First-principles data

Calculations on CGaNTi3 (P-3m1) with DFT-r2SCAN yield a distance to the convex hull of 14 meV/atom, an E_coh of 6.10 eV per atom, a density of states at the Fermi energy of 0.43 per eV per atom, a band-structure Sommerfeld coefficient γ_band of 6.06 mJ/(mol K²) and a mass density of 5.46 g cm⁻³.

Calculations on C6Hf5Nb (C2/m) with DFT-r2SCAN yield a distance to the convex hull of 0.0 meV/atom, an E_coh of 8.02 eV per atom, a density of states at the Fermi energy of 0.16 per eV per atom, a band-structure Sommerfeld coefficient γ_band of 4.7 mJ/(mol K²), a mass density of 11.95 g cm⁻³ and a heat of formation with spin-orbit effects included of -1.027 eV per atom.

With DFT-r2SCAN, we obtain for Ag2MnSe3 (C2/c) a distance to the convex hull of 70 meV/atom, an E_coh of 3.09 eV per atom, a density of states at the Fermi energy of 0.37 per eV per atom, a band-structure Sommerfeld coefficient γ_band of 5.28 mJ/(mol K²) and a mass density of 6.42 g cm⁻³.

Calculations on Co2IrMo (Cmcm) with DFT-r2SCAN yield a distance to the convex hull of 84 meV/atom, an E_coh of 5.64 eV per atom, a density of states at the Fermi energy of 0.50 per eV per atom, a band-structure Sommerfeld coefficient γ_band of 4.68 mJ/(mol K²), a mass density of 13.38 g cm⁻³ and a heat of formation with spin-orbit effects included of -0.088 eV per atom.

Calculations on Na2TcO4 (Fd-3m) with DFT-r2SCAN yield a distance to the convex hull of 0.0 meV/atom, an E_coh of 4.61 eV per atom, a density of states at the Fermi energy of 0.39 per eV per atom, a band-structure Sommerfeld coefficient γ_band of 6.44 mJ/(mol K²) and a mass density of 3.73 g cm⁻³.

Calculations on Fe2NiIr6 (P42/mnm) with DFT-r2SCAN yield a distance to the convex hull of 50 meV/atom, an E_coh of 6.36 eV per atom, a density of states at the Fermi energy of 0.79 per eV per atom, a band-structure Sommerfeld coefficient γ_band of 16.83 mJ/(mol K²), a mass density of 18.19 g cm⁻³ and a heat of formation with spin-orbit effects included of -0.064 eV per atom.

Calculations on Ru2TaZn (Fm-3m) with DFT-r2SCAN yield a distance to the convex hull of 8 meV/atom, an E_coh of 5.90 eV per atom, a density of states at the Fermi energy of 0.83 per eV per atom, a band-structure Sommerfeld coefficient γ_band of 7.84 mJ/(mol K²), a mass density of 12.86 g cm⁻³ and a heat of formation with spin-orbit effects included of -0.403 eV per atom.

Calculations on Al2HfSc5 (Pbam) with DFT-r2SCAN yield a distance to the convex hull of 58 meV/atom, an E_coh of 4.44 eV per atom, a density of states at the Fermi energy of 0.81 per eV per atom, a band-structure Sommerfeld coefficient γ_band of 15.20 mJ/(mol K²), a mass density of 4.41 g cm⁻³ and a heat of formation with spin-orbit effects included of -0.232 eV per atom.

Calculations on HfTa3Mn4 (P4/mmm) with DFT-r2SCAN yield a distance to the convex hull of 49 meV/atom, an E_coh of 5.48 eV per atom, a density of states at the Fermi energy of 0.56 per eV per atom, a band-structure Sommerfeld coefficient γ_band of 10.64 mJ/(mol K²), a mass density of 13.52 g cm⁻³ and a heat of formation with spin-orbit effects included of -0.105 eV per atom.

With DFT-r2SCAN, we obtain for AlRhSc4 (F-43m) a distance to the convex hull of 0.0 meV/atom, an E_coh of 4.76 eV per atom, a density of states at the Fermi energy of 0.76 per eV per atom, a band-structure Sommerfeld coefficient γ_band of 10.74 mJ/(mol K²) and a mass density of 4.12 g cm⁻³.

With DFT-r2SCAN, we obtain for IrPtScZn (Pmmm) a distance to the convex hull of 0.0 meV/atom, an E_coh of 5.47 eV per atom, a density of states at the Fermi energy of 0.18 per eV per atom, a band-structure Sommerfeld coefficient γ_band of 1.72 mJ/(mol K²), a mass density of 13.58 g cm⁻³ and a heat of formation with spin-orbit effects included of -0.873 eV per atom.

Calculations on BiFe2La5 (Fmmm) with DFT-r2SCAN yield a distance to the convex hull of 131 meV/atom, an E_coh of 4.12 eV per atom, a density of states at the Fermi energy of 0.61 per eV per atom, a band-structure Sommerfeld coefficient γ_band of 11.52 mJ/(mol K²), a mass density of 6.92 g cm⁻³ and a heat of formation with spin-orbit effects included of -0.206 eV per atom.